Simulation summary

- PrNiGe₃ (space group Cmmm, no. 65): r2SCAN interband contribution to ε_2 at 3 eV 15, interband contribution to ε_2 at 5 eV 11
- AgSn₂Sb₃ (space group Cc, no. 9): r2SCAN+rVV10 density of states at the Fermi level 0.054 per eV per atom
- CrGeO₃ (space group Pmma, no. 51), without spin polarization: MS-PBEl (remark: doubtful: it includes the strain energy of another functional's geometry) energy relative to the FM-initialized state 1609 meV per Cr atom
- ScPt₂Si₃ (space group C2/m, no. 12): r2SCAN density of states at the Fermi level with spin-orbit coupling 0.38 per eV per atom, E_coh (SOC) 5.54 eV per atom